DFT results

We ran r2SCAN on Sc8SnSb5 [I-4] and found that its magnetic moment is 4.98 μB/formula unit.
When LaTiN2F [Cc] is calculated with r²SCANh, the net moment is 0.00 μB/formula unit.
We ran r²SCAN+U on SrSmFeO4 [I4mm] (remark: 4f moments left out) and found that its magnetic moment is 0.00 μB per formula unit.
We ran PBE+U on CsV2F6 [Imma] and found that its total magnetic moment is 5.00 μB per formula unit.
We ran PBEsol on Cs2RuBr5Cl [I4mm] (remark: other calculations of this phase find no net moment) and found that its total magnetic moment per formula unit is 2.00 μB.
We ran r2SCAN on LiCuSi2B12 [C2/m] and found that its total spin moment is 0.00 μB/formula unit.
When NbV3Te8 [R-3m] is calculated with HSE06+D3(BJ) (remark: another spin order may be lower), the magnetic moment is 4.59 μB per formula unit.
We ran r²SCAN+rVV10 on high-temperature barium germanate and found that its total magnetic moment per formula unit is 0.00 μB.
When LaAuSb2 [P4/nmm] is calculated with r²SCAN+rVV10, the total magnetic moment is 0.00 μB/formula unit.
We ran r2SCAN on PbAl2Sb2O7 [R32] and found that its total magnetic moment per formula unit is 0.00 μB.
We ran PBEsol+SOC on Mn2CoSn [F-43m] (remark: other calculations of this phase find no net moment) and found that its magnetic moment per formula unit is 7.73 μB.
When Os3IrAl5Si [P4mm] is calculated with PBEsol, the magnetic moment is 0.00 μB per formula unit.